Calculated properties

Within PBEsol+DMFT, Y3CoZn2 (P4/mmm) (under an applied pressure of 1 GPa) is found to have a highest long-lived on-site d-electron moment in the paramagnetic (PM) phase of 0.490 μB, a largest equal-time local magnetic moment of any d shell of 1.502 μB and an effective mass enhancement of 1.444.
trimanganese silicide (Mn3Si) (Pm-3m) was studied in PBEsol+DMFT, where its highest long-lived on-site d-electron moment in the paramagnetic (PM) phase equals 2.068 μB and its largest equal-time local magnetic moment of any d shell equals 2.709 μB.
L10 NiPt (P4/mmm) was studied in PBEsol+DMFT, where its highest long-lived on-site d-electron moment in the paramagnetic (PM) phase equals 0.323 μB and its largest equal-time local magnetic moment of any d shell equals 1.066 μB.
Within PBEsol+DMFT, MnCo7 (Fm-3m) is found to have a highest long-lived on-site d-electron moment in the paramagnetic (PM) phase of 2.189 μB and a largest equal-time local magnetic moment of any d shell of 2.820 μB.
Within PBEsol+DMFT, AuCrO2 (Cmcm) is found to have a highest long-lived on-site d-electron moment in the paramagnetic (PM) phase of 2.887 μB and a largest equal-time local magnetic moment of any d shell of 3.037 μB.
Within PBEsol+DMFT, LaTiN2 (P4/mmm) (lattice fixed to that of LaMoN2) is found to have a highest long-lived on-site d-electron moment in the paramagnetic (PM) phase of 0.052 μB, a largest equal-time local magnetic moment of any d shell of 1.379 μB and an effective mass enhancement of 1.095.
CrPt4 (P-1) (biaxial ε_∥ = -3.6%, (100) plane) was studied in PBEsol+DMFT, where its highest long-lived on-site d-electron moment in the paramagnetic (PM) phase equals 2.350 μB and its largest equal-time local magnetic moment of any d shell equals 2.985 μB.
ordered Co2FeSn0.25Si0.75 (Pm-3m) was studied in PBEsol+DMFT, where its highest long-lived on-site d-electron moment in the paramagnetic (PM) phase equals 2.545 μB and its largest equal-time local magnetic moment of any d shell equals 2.738 μB.
ordered CrSb0.25P1.75 (P1) (under an applied pressure of 20 GPa) was studied in PBEsol+DMFT, where its highest long-lived on-site d-electron moment in the paramagnetic (PM) phase equals 0.119 μB, its largest equal-time local magnetic moment of any d shell equals 1.827 μB and its effective mass enhancement equals 1.145.
NaFeSe2 (I-4m2) was studied in PBEsol+DMFT (remark: not the ground state), where its highest long-lived on-site d-electron moment in the paramagnetic (PM) phase equals 1.889 μB, its largest equal-time local magnetic moment of any d shell equals 2.444 μB and its effective mass enhancement equals 3.455.
Ti4WIn3 (P4/mmm) was studied in PBEsol+DMFT, where its highest long-lived on-site d-electron moment in the paramagnetic (PM) phase equals 0.323 μB, its largest equal-time local magnetic moment of any d shell equals 1.698 μB and its effective mass enhancement equals 1.239.
Within PBEsol+DMFT, BaRu2SiP (I4mm) is found to have a highest long-lived on-site d-electron moment in the paramagnetic (PM) phase of 0.071 μB, a largest equal-time local magnetic moment of any d shell of 1.417 μB and an effective mass enhancement of 1.096.
Within PBEsol+DMFT, a neutral vacancy on the S sublattice (VS) (site 3 of 4) in Y2MnS4 (Cmc2_1) (supercell size: 28 atoms) (remark: not the ground state) is found to have a highest long-lived on-site d-electron moment in the paramagnetic (PM) phase of 4.779 μB and a largest equal-time local magnetic moment of any d shell of 4.802 μB.
Within PBEsol+DMFT, MnN2Se2 (P-3m1) is found to have a highest long-lived on-site d-electron moment in the paramagnetic (PM) phase of 3.364 μB and a largest equal-time local magnetic moment of any d shell of 3.579 μB.
A neutral vacancy on the Sb sublattice (VSb) in Ni3Sb (Pm-3n) (supercell size: 32 atoms) was studied in PBEsol+DMFT, where its highest long-lived on-site d-electron moment in the paramagnetic (PM) phase equals 0.263 μB and its largest equal-time local magnetic moment of any d shell equals 1.008 μB.
Within PBEsol+DMFT, FePt3Ni2 (P1) (Cm order) is found to have a highest long-lived on-site d-electron moment in the paramagnetic (PM) phase of 2.804 μB and a largest equal-time local magnetic moment of any d shell of 2.970 μB.